Computed values

## hexagonal GaCu₂Sr (space group P6₃/mmc)
DFT-r2SCAN results
zz component of the Sr electric-field-gradient tensor in its principal axis system: -7.56 ×10²¹ V/m²
η_Q(Sr): 0.00
Sr quadrupolar coupling constant C_Q (absolute value): 55.8 MHz
frequency of the uppermost Sr NQR line: 9.29 MHz
zz component of the Cu electric-field-gradient tensor in its principal axis system: 6.40 ×10²¹ V/m²
η_Q(Cu): 0.00